First-principles data

* L10 IrMn [P4/mmm], +1.8% shear strain between [110] and [001]: hybrid DFT (HSE06) calculated band gap 0.00 eV
* SrCaFeN2 [C2/m], -0.75% uniaxial strain along [100]: hybrid DFT (HSE06) calculated band gap 2.08 eV
* RuCu [P4/mmm]: WC calculated band gap 0.00 eV
* Ca2ScPd4Ge3 [P-4m2]: DFT (r2SCAN) calculated band gap 0.00 eV